DFT results

compound	symmetry	theory	result
ordered Ta<sub>0.25</sub>Nb<sub>0.75</sub>As<sub>0.25</sub>P<sub>0.75</sub>	No. 8	PET-MAD-S 1.6 (machine-learned potential)	volume of the conventional unit cell (16 atoms) 261.1 Å³
K2TiRuO6	Amm2	GGA-PBEsol	unit cell volume 283.0 Å³; number of atoms in the cell 20; volume per atom 14.15 Å³